Computed values

We ran SevenNet-l3i5 (machine-learned potential) on WTa₃Si₂ [C2] and found that its conventional cell volume (Z = 4) is 379.8 Å³. When In₂Ni [Fm3̄m] is calculated with WC, the cell volume is 231.9 Å³, the number of formula units Z is 4 and the volume per atom is 19.33 Å³. We ran r2SCAN+rVV10 on W₂Mg₃Cl₁₂ [P3̄1m] and found that its unit cell volume is 381.8 Å³ and its number of formula units Z is 1. When Sn₃VO₈ [Immm] is calculated with SevenNet-0 (machine-learned potential), the volume of the unit cell (24 atoms) is 288.0 Å³ and the volume per atom is 12.00 Å³. When Tl2PdI2Cl4 [C2/m] is calculated with r2SCAN+rVV10, the unit cell volume (Z = 2) is 532.1 Å³. When Sc3RhCu2Al3 [P-62m] is calculated with PBEsol, the unit-cell volume (Z = 1) is 148.8 Å³ and the volume per atom is 16.53 Å³. We ran r²SCAN on Ir₂O₃ [Pmn2₁] and found that its unit-cell volume (Z = 10) is 557.0 Å³ and its volume per atom is 11.14 Å³. When zinc-blende HgSe is calculated with r²SCAN, the unit cell volume is 236.4 Å³ and the number of atoms in the cell is 8.